Calculated properties

We ran r²SCAN+rVV10 on P41212 SiO2(101) grown on P63/mmc MoS2(0001) and found that its W_sep is 0.0959 J m⁻², its minimum interfacial distance is 1.60 angstrom and its dipole-induced potential shift at the interface is 0.621 eV. We ran r²SCAN+rVV10 on P-62m TaN(10-10) grown on P-1 Ca2V2O7(001) and found that its minimum interfacial distance is 1.93 angstrom and its dipole-induced potential shift at the interface is -1.69 eV. When Ca1 Ni1 O8 Pd3 (space group #166) is calculated with r²SCAN+U, the phonon cutoff frequency is 623 cm-1, the highest zone-center longitudinal optical phonon frequency is 622 cm-1, the ⟨ω_ph⟩ is 387 cm-1, the Debye temp. (from avg. phonon frequency) is 743 K, the largest phonon band gap is 0 cm-1 and the zero-point vibrational energy (ZPVE) is 72.1 meV/atom. When a film of R-3m RbYS2(11-20) on I4/mmm Bi2O2Se(101) is calculated with r²SCAN+rVV10 with HSE06 band edges, the VBM of RbYS2 relative to Bi2O2Se is 0.164 eV and the CBM of RbYS2 relative to Bi2O2Se is 2.44 eV. When Al3 Ba1 Ca2 Ga2 (space group #194) is calculated with r2SCAN meta-GGA, the Drude plasma frequency is 2.78 eV, the root-mean-square Fermi velocity is 4.78 ×10⁵ m/s, the electrical resistivity times electron MFP is 32.3 ×10⁻¹⁶ Ω m², the lowest plasma frequency ω_p is 2.14 eV, the maximum plasma frequency is 3.06 eV and the figure of merit ρλ along the optimal transport axis is 29.1 ×10⁻¹⁶ Ω m². We ran BEEF-vdW on Hg4 Mg3 Se2 Te5 (space group #160) ([0001] axis strained uniaxially by -1.6%) and found that its strain energy E_s is 1.247 meV/atom and its uniaxial tensile stress (negative in compression) is -0.717 GPa. We ran r2SCAN meta-GGA on B2 Ba1 S4 (space group #66) and found that its formation energy per atom is -1.12 eV/atom. When RhPd2PtSn2 (space group Pmc21) is calculated with r2SCAN meta-GGA, the volume is 16.6 A^3/atom. When a 2D sheet of Cr1 I1 Te2 (space group #12) (number of layers: 2) is calculated with r²SCAN+D3(BJ), the calculated VBM–CBM gap is 0.85 eV. When Cr3Al (space group Immm) is calculated with r2SCAN meta-GGA, the mean Bader atomic volume of chromium is 13.9 Å³ and the mean Bader atomic volume of aluminum is 11.5 Å³. We ran r²SCAN+rVV10 on a-Hf26.9Zr7.2O61.3N4.6 (remark: a learned potential made the glass) and found that its average Hf Born effective charge Z* is 5.03 e, its average N Born effective charge Z* is -3.17 e, its average O Born effective charge Z* is -2.57 e and its average Zr Born effective charge Z* is 5.15 e. When Ra3HgGe2O8 (space group P-3m1) is calculated with r2SCAN meta-GGA, the EFG tensor eigenvalue V_zz for Ge is -6.63 ×10²¹ V/m², the η of the EFG at Ge is 0.00, the abs(C_Q) for Ge is 31.4 MHz and the highest zero-field quadrupole resonance frequency of the Ge nuclei is 5.23 MHz. When Nb8 Rh1 Sb4 Si2 (space group #121) is calculated with r2SCAN meta-GGA, the EFG tensor eigenvalue V_zz for Nb is 4.32 ×10²¹ V/m², the η of the EFG at Nb is 0.84, the abs(C_Q) for Nb is 33.5 MHz, the highest zero-field quadrupole resonance frequency of the Nb nuclei is 5.24 MHz, the EFG tensor eigenvalue V_zz for Rh is -3.28 ×10²¹ V/m² and the η of the EFG at Rh is 0.00. We ran r2SCAN meta-GGA on Ba2 In3 Pd1 (space group #8) and found that its CIELAB lightness is 76, its a* is 3, its CIE b* is 1 and its C* is 3. We ran HSE06 hybrid DFT on Li on Zn's site in CdZn4Te4S (space group Imm2) (site 4d at 0 0.41 0.05) and found that its charge-state transition level (0/-) referenced to the VBM is 0.05 eV and its charge-state transition level (0/-) under the CBM is 1.97 eV. We ran r²SCAN+rVV10 with HSE06 band edges on the Sb(0001)–MgO(110) interface and found that its Schottky barrier height for electrons is 4.00 eV. When Fe3 Sb1 (space group #225) is calculated with r2SCAN meta-GGA, the electronic DOS at the Fermi energy is 0.71 per eV per atom. When Cr1 Hf2 Ni1 (space group #123) is calculated with r2SCAN meta-GGA, the formation energy per atom is -0.13 eV/atom. When LaP5 (space group P21/m) is calculated with HSE06 + spin-orbit coupling, the 300 K undoped thermopower along the axis of third-highest σ is -524 μV K⁻¹, the 600 K undoped thermopower along the axis of third-highest σ is -370 μV K⁻¹ and the 900 K undoped thermopower along the axis of third-highest σ is -290 μV K⁻¹. We ran r2SCAN meta-GGA on Ag2 S6 Sc2 Zr1 (space group #162) and found that its energy separation ΔE to the next valence band is 0.00 eV. We ran r²SCAN+rVV10 on K1 Pr1 S4 Si1 (space group #4) and found that its EFG tensor eigenvalue V_zz for K is 0.83 ×10²¹ V/m², its η of the EFG at K is 0.45, its abs(C_Q) for K is 1.21 MHz, its highest zero-field quadrupole resonance frequency of the K nuclei is 0.623 MHz, its EFG tensor eigenvalue V_zz for Si is -1.21 ×10²¹ V/m² and its η of the EFG at Si is 0.40. We ran r²SCAN+rVV10 on Br4 Cs2 Cu1 I2 (space group #139) and found that its abs(C_Q) for Cu is 2.79 MHz, its highest zero-field quadrupole resonance frequency of the Cu nuclei is 1.39 MHz, its EFG tensor eigenvalue V_zz for I is 136 ×10²¹ V/m², its η of the EFG at I is 0.00, its abs(C_Q) for I is 2254 MHz and its highest zero-field quadrupole resonance frequency of the I nuclei is 676 MHz. We ran r2SCAN meta-GGA on Ce3 N6 W1 (space group #36) and found that its EFG tensor eigenvalue V_zz for W is -34.8 ×10²¹ V/m² and its η of the EFG at W is 0.21. We ran r2SCAN meta-GGA on S3 Sn1 Zr1 (space group #148) and found that its r2SCAN electronic dielectric constant is 12.19.